According to r2SCAN+rVV10, a film of tetragonal MoO₂(100) on tetragonal CuGaSe₂(103) (remark: this method failed a lab check: work of separation) has a work of separation of 0.93 J/m².
According to r2SCAN+rVV10, a film of cubic FeCo(110) on tetragonal HfH₂(101) has a work of separation of 3.36 J/m², a shortest distance across of 1.83 Å and a contact potential of 1.26 eV.
At the r2SCAN+rVV10 level, a film of monoclinic TaAs₂(100) on rhombohedral LaAlO₃(11-20) (remark: this method failed a lab check: work of separation) shows a work of separation of 1.05 J/m².
At the r2SCAN+rVV10 level, a film of orthorhombic PdS₂(001) on orthorhombic Sr₂Ge(001) shows a work of separation of 1.13 J/m², a shortest distance across of 2.29 Å and an interface dipole of 2.37 eV.
At the r2SCAN+rVV10 level, a film of cubic RbF(100) on trigonal La₂O₂S(01-11) shows a work of separation of 0.473 J/m², a shortest distance across of 2.59 Å and an interface dipole of -2.87 eV.
At the r2SCAN+rVV10 level, a film of cubic AgCl(100) on cubic GaAs(100), lattice match 2 shows a work of separation of 1.01 J/m², a shortest distance across of 2.56 Å and an interface dipole of -0.594 eV.
At the r2SCAN+rVV10 level, W(110) on orthorhombic perovskite-structured LaScO₃(100) (remark: this method failed a lab check: a work of adhesion's change between two substrates) shows a work of separation of 2.05 J/m², a work of adhesion (at most twice the metal's surface energy) of 2.05 J/m² and a contact angle of 118 degrees.
According to r2SCAN+rVV10, a film of orthorhombic Pb₃O₄(100) on rhombohedral BaTiO₃(11-20) has a work of separation of 1.01 J/m², a shortest distance across of 2.03 Å and an interface dipole of 0.13 eV.
At the r2SCAN+rVV10 level, P-1 HfZrO4(001) [baddeleyite (001)] on I-43d Bi4Ge3O12(100) shows a work of separation of 1.42 J/m², a shortest distance across of 1.75 Å and an interface dipole of -0.31 eV.
At the r2SCAN+rVV10 level, a film of fcc Pt(111) on tetragonal Bi₂O₂Se(101), lattice match 4 (remark: this method failed a lab check: work of separation) shows a work of separation of 1.33 J/m².
According to r2SCAN+rVV10, a film of rutile IrO₂(110) on hexagonal AuSn(10-11) has a work of separation of 2.24 J/m², a shortest distance across of 2.04 Å and a contact potential of 1.62 eV.
At the r2SCAN+rVV10 level, P-4m2 Ga2AsP(100) [zincblende (110)] on I4/mmm Bi2O2Te(103) shows a work of separation of 0.792 J/m², a shortest distance across of 1.93 Å and an interface dipole of 0.588 eV.
At the r2SCAN+rVV10 level, F-43m ZnTe(110) on Cmcm MgTi2O5(001) shows a work of separation of 0.37 J/m², a shortest distance across of 1.97 Å and an interface dipole of 1.38 eV.
According to r2SCAN+rVV10, P63/mmc Ru(0001) on Fm-3m CoSi2(111) has a work of separation of 4.42 J/m², a shortest distance across of 2.27 Å and a contact potential of -0.162 eV.
According to r2SCAN+rVV10, a film of hexagonal SrAgP(0001) on hexagonal BN(0001) has a work of separation of 0.374 J/m², a shortest distance across of 3.09 Å and an interface dipole of 0.417 eV.
According to r2SCAN+rVV10, a film of tetragonal LaCuOS(102) on tetragonal AlInP₂(100) [zincblende (110)] has a work of separation of 1.21 J/m², a shortest distance across of 1.80 Å and an interface dipole of -1.40 eV.
According to r2SCAN+rVV10, Rh(001) on HfO₂(001) (tetragonal zirconia type) (remark: this method failed a lab check: a work of adhesion's change between two substrates) has a work of separation of 1.75 J/m², a work of adhesion (at most twice the metal's surface energy) of 1.75 J/m² and a contact angle of 116 degrees.
At the r2SCAN+rVV10 level, Re(0001) on B-ended ZrB2(0001) (aluminium diboride structure) shows a work of separation of 5.66 J/m², a work of adhesion (at most twice the metal's surface energy) of 5.66 J/m², a contact angle of 40 degrees and a spacing of 1.81 Å.
According to r2SCAN+rVV10, a film of hexagonal CdS(10-10) on tetragonal BaWO₄(101) has a work of separation of 0.554 J/m², a shortest distance across of 2.26 Å and an interface dipole of 1.72 eV.
At the r2SCAN+rVV10 level, a film of cubic CdF₂(110) on cubic CuI(110) shows a work of separation of 0.306 J/m², a shortest distance across of 2.08 Å and an interface dipole of -0.693 eV.
According to r2SCAN+rVV10, P63mc GaN(11-20) on F-43m ZnSe(110) has a work of separation of 0.869 J/m², a shortest distance across of 1.96 Å and an interface dipole of -0.307 eV.
According to r2SCAN+rVV10, Pt3Sn(111) on RuB2(110) (ruthenium diboride structure) has a work of separation of 3.38 J/m², a work of adhesion (at most twice the metal's surface energy) of 3.38 J/m², a contact angle of 12 degrees and a spacing of 1.87 Å.
According to r2SCAN+rVV10, a film of hexagonal Co(0001) on hexagonal InGaO₃(0001) (remark: this method failed a lab check: work of separation) has a work of separation of 1.23 J/m².
At the r2SCAN+rVV10 level, a film of cubic CdS(100) on cubic KMnF₃(100) shows a work of separation of 0.730 J/m², a shortest distance across of 2.31 Å and an interface dipole of 0.691 eV.